DFT results

## LaCoPdSb2 in P4/nmm, (110) surface, 4.5 Å film
PBEsol+DMFT results
γel: 12.585 mJ/(mol K²)

## Ta₂Nb₂CN in P3m1, trigonal
PBEsol+DMFT results
γel: 6.564 mJ/(mol K²)

## RhNi₄Cu₄ in I4/mmm, tetragonal
PBEsol+DMFT results
γel: 55.611 mJ/(mol K²)

## L12 ScRh₃
PBEsol+DMFT results
γel: 9.996 mJ/(mol K²)

## La2Ir3NiAs2P2 in P-4m2, 1 + 1 superlattice
PBEsol+DMFT results
γel: 19.96 mJ/(mol K²)

## TiPtS2Te2 in P3m1
PBEsol+DMFT results
γel: 15.588 mJ/(mol K²)

## Ni3Si in Pm-3m
PBEsol+DMFT results
γel: 7.104 mJ/(mol K²)

## TiPtGe in P4/nmm, tetragonal
PBEsol+DMFT results
γel: 1.677 mJ/(mol K²)

## V₂Co₅Ni in I4/mmm, tetragonal
PBEsol+DMFT results
γel: 33.816 mJ/(mol K²)

## VIr3 in Pm-3m
PBEsol+DMFT results
γel: 5.388 mJ/(mol K²)

## Co2STe in P-4m2
PBEsol+DMFT results
γel: 12.592 mJ/(mol K²)

## TiCo4Al3 in I4/mmm
PBEsol+DMFT results
γel: 26.344 mJ/(mol K²)